Simulation summary

C$_{20}$H$_{20}$CuN$_{10}$O$_8$ (P$\bar{1}$, no. 2); r²SCAN+rVV10; unit cell volume (Z = 1) 567.0 Å³
HgS (mercury sulfide) (R3m, no. 160); PBEsol; cell volume V (hexagonal axes, Z = 18) 919.2 Å³
Ti-Zn-Al compound Ti$_2$ZnAl$_3$ (R$\bar{3}$m, no. 166); r2SCAN; cell volume (hexagonal axes) 278.0 Å³; number of atoms in the cell 18; volume per atom 15.45 Å³
HfZr$_3$Sn$_4$O$_{12}$ (hafnium zirconium tin oxide) (Pc, no. 7); r2SCAN; unit-cell volume (40 atoms) 567.6 Å³
HfNiPb (F-43m); PBE; unit cell volume (12 atoms) 239.3 Å³
3C-SiC (F$\bar{4}$3m, no. 216); LDA; volume of the unit cell 81.10 Å³; number of formula units Z 4
HfGe$_2$F$_8$ (C2/m, no. 12); r²SCAN+rVV10; cell volume 329.3 Å³; number of formula units Z 2
ZnCdTe$_2$ (zinc cadmium telluride) (P4/mmm, no. 123); PBE; cell volume V 106.5 Å³; number of atoms in the cell 4